Calculated properties

Compound; Space group; Method; Energy of formation [eV/atom]
WTiC; No. 119; r2SCAN; -0.43